DFT results

With DFT (PBE), we obtain for UTc2Sb (Fm-3m) a site magnetic moment (max.) of 1.37 μB, a saturation magnetization of 0.19 T, a magnitude of the spin polarization at the Fermi level of 85 % and an E(lowest non-FM order) − E(FM) of 56 meV per magnetic atom.
With DFT (r2SCAN), we obtain for AgCrSbS4 (Imma) a site magnetic moment (max.) of 2.59 μB, a saturation magnetization of 0.17 T, a magnitude of the spin polarization at the Fermi level of 3 % and an E(lowest non-FM order) − E(FM) of 64 meV per magnetic atom.
With DFT (r2SCAN), we obtain for SrMnCuAs2 (I-4m2) a site magnetic moment (max.) of 3.80 μB, a saturation magnetization of 0.45 T, a magnitude of the spin polarization at the Fermi level of 100 % and an E(lowest non-FM order) − E(FM) of 81 meV per magnetic atom.
With DFT (r2SCAN), we obtain for VFe2Ru (F-43m) a site magnetic moment (max.) of 3.04 μB, a saturation magnetization of 1.12 T, a magnitude of the spin polarization at the Fermi level of 34 % and an E(lowest non-FM order) − E(FM) of 88 meV per magnetic atom.
With DFT (r2SCAN), we obtain for KCo2S3 (Cmcm) a site magnetic moment (max.) of 2.11 μB, a saturation magnetization of 0.00 T, a magnitude of the spin polarization at the Fermi level of 0.0 % and an E(lowest non-FM order) − E(FM) of -94 meV per magnetic atom.
Calculations on PbMnO3 (P2/c) with r2SCAN+rVV10 (remark: the magnetic order is undecided) yield a site magnetic moment (max.) of 2.51 μB, a saturation magnetization of 0.49 T, a magnitude of the spin polarization at the Fermi level of 51 % and an E(lowest non-FM order) − E(FM) of 0.0 meV per magnetic atom.
Calculations on RbTiCl4 (Cmcm) with r2SCAN+U yield a site magnetic moment (max.) of 0.83 μB, a saturation magnetization of 0.00 T and an E(lowest non-FM order) − E(FM) of -15 meV per magnetic atom.
Calculations on Ba4NiRe2O12 (R3m) with r2SCAN+U (remark: the magnetic order is undecided) yield a site magnetic moment (max.) of 1.67 μB, a saturation magnetization of 0.09 T and an E(lowest non-FM order) − E(FM) of 0.0 meV per magnetic atom.
Calculations on BeMn3O4 (P-43m) with r2SCAN+U yield a site magnetic moment (max.) of 3.98 μB, a saturation magnetization of 0.00 T and an E(lowest non-FM order) − E(FM) of -199 meV per magnetic atom.
With DFT (r2SCAN), we obtain for LuCoSi (P4/nmm) a site magnetic moment (max.) of 0.06 μB and a magnitude of the spin polarization at the Fermi level of 17 %.
With DFT (r2SCAN), we obtain for Mn2Ir2Al (I4/mmm) a site magnetic moment (max.) of 3.82 μB, a saturation magnetization of 0.00 T, a magnitude of the spin polarization at the Fermi level of 0.0 % and an E(lowest non-FM order) − E(FM) of -346.3 meV per magnetic atom.
With DFT (PBE), we obtain for Co2Hf5O12 (C2/m) a site magnetic moment (max.) of 2.21 μB, a saturation magnetization of 0.00 T and an E(lowest non-FM order) − E(FM) of -69 meV per magnetic atom.